Crystal	Symmetry	Theory	Re(ε) at 633 nm	Imaginary relative permittivity (2nk) at 633 nm
Ag4Au2Sn3	C2/m	r2SCAN meta-GGA	-12	22
CaRh2Bi2	P2_1/m	r2SCAN meta-GGA	-5.2	14